DFT results

Compound	Space group	Case	Functional	Result
cubic ZrRh3 (110)/L12 ScRh3 (110), coincidence cell 3	-	-	r2SCAN+rVV10	work of separation per unit area 5.54 J/m2; d_min (film–substrate) 2.75 Å; work function difference (film minus the substrate) -0.528 eV
Zr2InBi2 intermetallic	P4/mbm	-	r2SCAN+rVV10	unscreened free-electron (Drude) plasma energy 2.61 eV; lowest unscreened intraband plasma energy over electric-field directions 2.42 eV; lowest volume plasmon energy E_p 14.97 eV; solar absorptance of an opaque sample 47 %; visible light transmission (VLT) through a 10 nm film 22 %; width of the hyperbolic region 0.00 eV
Sc3Pt2In	P4/mmm	(110) surface, 9.3 Å film	DFT (r2SCAN)	DOS near E_F (about ±0.2 eV) 0.589 states/eV per atom
FePt5 intermetallic	P4/mmm	(1 1 0)-oriented surface, 7.7 Å thick film	PBEsol+DMFT	maximum long-time d-shell magnetic moment in the paramagnetic phase 2.947 μB; max. instantaneous d moment 3.079 μB
Ba4FeTi2O10	Cmce	at 300 K	r2SCAN+U	phonon frequency at 50% of cumulative κ_lat (grain size 100 nm) 68 1/cm; phonon frequency at 90% of cumulative κ_lat (grain size 100 nm) 365 1/cm
(0001)-oriented AlTi3N2 MAX phase surface	-	Ti-terminated, with N beneath and, on the other side, Al-terminated, with Ti beneath	DFT (r2SCAN)	averaged surface energy E_surf 2.44 J/m2; mean surface stress (f_xx + f_yy)/2 (tension positive) 1.2 N/m
gold protactinium bromide (AuPaBr6)	P-1	-	r2SCAN+rVV10	cell volume per atom 32.9 A^3/atom
Y2MnRu3 intermetallic	P63/mmc	-	DFT (r2SCAN)	EFG V_zz (Y) 0.47 ×10²¹ V/m²; EFG asymmetry parameter η at the Y site 0.00; EFG V_zz (Mn) -4.96 ×10²¹ V/m²; EFG asymmetry parameter η at the Mn site 0.00; magnitude of e²qQ/h at the Mn site 39.6 MHz; highest ν_NQR(Mn) 11.9 MHz